DFT results

CaS2C2O6F6 (R-3), +2.4% biaxial strain in the (0001) plane, other dimensions held | r2SCAN+D3(BJ) | average distance from each atom to its closest neighbor: 1.449 angstrom | distance from fluorine to the closest atom in its first coordination shell: 1.341 angstrom | maximum first-shell bond length around fluorine: 1.341 angstrom
cubic TiMo3CN3 (No. 221), using the TiNb3CN3 cell parameters | r²SCAN | average distance from each atom to its closest neighbor: 2.196 angstrom | average of the 6 shortest interatomic distances from the Mo site: 2.196 angstrom
PtNiSi2 (Pmc21), on the lattice of CoNiSi2 | r²SCAN | average distance from each atom to its closest neighbor: 2.237 angstrom | average of the 6 shortest interatomic distances from the Pt site: 2.422 angstrom
hcp copper, ε_biax = +4.5% in the (0001) plane, all other strains zero | r²SCAN | average distance from each atom to its closest neighbor: 2.571 angstrom | distance from copper to the closest atom in its first coordination shell: 2.571 angstrom | maximum first-shell bond length around copper: 2.648 angstrom
Sr4Mg4SnPb3 (Pm), on the lattice of Sr4Mg4Ga3Sn | r²SCAN | average distance from each atom to its closest neighbor: 3.051 angstrom | average distance from the Pb site to the atoms in its nearest-neighbour shell: 3.161 angstrom
Hf3PtSe8 (P-3m1), -4.5% biaxial strain in the (0001) plane, other dimensions held | r2SCAN+D3(BJ) | average distance from each atom to its closest neighbor: 2.586 angstrom | distance from hafnium to the closest atom in its first coordination shell: 2.621 angstrom | maximum first-shell bond length around hafnium: 2.622 angstrom
tetragonal LiBa2RuO6 (No. 139), using the LiSr2RuO6 cell parameters | r²SCAN | average distance from each atom to its closest neighbor: 2.057 angstrom | average of the 12 shortest interatomic distances from the Ba site: 2.762 angstrom
Ni3Sn4 (C2/m), +1.2% shear strain between [010] and [100] | r²SCAN | average distance from each atom to its closest neighbor: 2.582 angstrom | distance from tin to the closest atom in its first coordination shell: 2.533 angstrom | maximum first-shell bond length around tin: 2.945 angstrom
tetragonal ScRu4Sn6(001) slab (No. 121), 14.6 Å thick film | r²SCAN | average distance from each atom to its closest neighbor: 2.656 angstrom | film thickness t from the outermost nuclear positions: 13.84 angstrom | minimum distance between any two atoms: 2.562 angstrom
tetragonal CoNiAl2 (No. 123), using the CoNiZn2 cell parameters | r²SCAN | average distance from each atom to its closest neighbor: 2.459 angstrom | average of the 8 shortest interatomic distances from the Al site: 2.459 angstrom
CdSn4Se5 (I4/m), +1.5% biaxial strain in the (001) plane, other dimensions held | GGA-PBEsol | average distance from each atom to its closest neighbor: 2.901 angstrom | distance from tin to the closest atom in its first coordination shell: 2.934 angstrom | maximum first-shell bond length around tin: 3.154 angstrom
hexagonal LaPtSn (No. 187), ε_biax = -3.6% in the (11-20) plane, all other strains zero | r²SCAN | average distance from each atom to its closest neighbor: 2.825 angstrom | distance from platinum to the closest atom in its first coordination shell: 2.655 angstrom | maximum first-shell bond length around platinum: 2.667 angstrom
Hf8NiAu3 (P4/mmm), on the lattice of Hf8NiCu3 | r²SCAN | average distance from each atom to its closest neighbor: 2.841 angstrom | average of the 12 shortest interatomic distances from the Au site: 2.977 angstrom